Computed values

Calculations on Cs4C6O14 (space group P1) with r²SCAN yield a magnetic moment of 0.00 μB per formula unit. With PBEsol, we obtain for lanthanum vanadite (space group C2/m) (remark: doubtful: it relaxed to a cell whose proportions differ from the given one's by over 8%) a total spin moment per formula unit of 0.00 μB. With r²SCAN, we obtain for Al16Cu8Ag7S32Br (space group Cmm2) a net moment per formula unit of 0.00 μB. With r²SCAN, we obtain for CaFe2O4-type Dy2BaO4 (remark: 4f moments left out) a net magnetic moment of 0.00 μB per formula unit. With HSE06, we obtain for barium zinc fluoride (space group Cmc2_1) a magnetic moment of 0.00 μB per formula unit. Calculations on MnNiO2 (space group Pmmn) with r2SCAN+U yield a net moment of 0.00 μB/formula unit. With r²SCAN, we obtain for Y4Ge2C (space group I4/mmm) a net magnetic moment of 0.00 μB per formula unit. With r²SCAN, we obtain for GaAcO3 (space group R-3c) a total spin moment of 0.00 μB/formula unit. With r²SCAN, we obtain for AuCa2Sb (space group Fm-3m) a total spin moment per formula unit of 0.00 μB. Calculations on Cu3MoO9S (space group Pnma) with r2SCAN+U yield a magnetic moment per formula unit of 0.00 μB. With r2SCAN+rVV10, we obtain for ZnSb2 (space group I4_122) a total spin moment of 0.00 μB per formula unit. With HSE06, we obtain for InYS3 (space group P2_1/m) a net magnetic moment of 0.00 μB/formula unit. With rev-vdW-DF2, we obtain for PdGeI4 (space group I4/mcm) a magnetic moment of 0.00 μB/formula unit. With r2SCAN+U, we obtain for NiCa4O5 (space group C2/m) (remark: the magnetic order is undecided) a total spin moment of 2.0 μB/formula unit. With r²SCAN, we obtain for Al6Sr5 (space group P-6m2) a magnetic moment of 0.00 μB/formula unit. Calculations on CsNbB2O6 (space group Cm) with r²SCAN yield a net moment of 0.00 μB/formula unit. With r²SCAN, we obtain for NaRu6P4 (space group P-6m2) a net moment per formula unit of 0.00 μB. With r²SCAN, we obtain for UAuCsNTe (space group P4/nmm) (remark: the magnetic order is undecided) a magnetic moment of 1.58 μB/formula unit. Calculations on CsMn2F6 (space group I-4m2) with r2SCAN+U yield a magnetic moment per formula unit of 0.00 μB. With r²SCAN, we obtain for TcAc2CaO6 (space group P2_1/c) a total magnetic moment of 0.00 μB per formula unit. Calculations on CdSc4HfAs6O24 (space group C2) with r²SCAN yield a magnetic moment of 0.00 μB per formula unit. Calculations on Cd2MnS3 (space group I-4m2) with HSE06 yield a net magnetic moment of 0.00 μB per formula unit. Calculations on VYOSe2 (space group C2/m) with LDA yield a magnetic moment of 1.99 μB per formula unit. With r²SCAN, we obtain for Ni8In2P (space group P4/mmm) a net moment of 0.40 μB/formula unit. With r2SCAN+D4, we obtain for NbTe5 (space group Cmcm) a magnetic moment per formula unit of 0.00 μB. With r2SCAN+rVV10, we obtain for Cu3Tb7Te12 (space group P1) (remark: 4f moments left out) a net moment of 0.00 μB per formula unit. Calculations on Li2CoMn (space group P4/mmm) with r²SCAN (remark: another spin order may be lower) yield a magnetic moment of 5.51 μB per formula unit. Calculations on NiFe3N (space group Pm-3m) with PBEsol yield a magnetic moment of 7.64 μB/formula unit. With MS-B86bl, we obtain for Fe2Ba3O8 (space group R-3m) (remark: another spin order may be lower) a net magnetic moment of 6.00 μB/formula unit. Calculations on Ni12Lu2P7 (space group P-6) with r²SCAN yield a net moment per formula unit of 0.00 μB. With r²SCAN, we obtain for MnTiTe4 (space group P-3m1) a net magnetic moment per formula unit of 3.11 μB. With r²SCAN, we obtain for Ni2ReHfB2 (space group P6_222) a total magnetic moment per formula unit of 0.00 μB.